Computed values

| compound | symmetry | functional | remark | mixing enthalpy with respect to P1 SiO2 and P1 CO2 [meV atom⁻¹] |
|---|---|---|---|---|
| C3O8Si | C2 | r²SCAN | doubtful: the cell and its end members may not have kept one structure | 22.77 |